Simulation summary

Q: What does r2SCAN meta-GGA give for AgCeF<sub>6</sub>K in No. 147?
A: The magnetic moment is 0.00 μB per formula unit.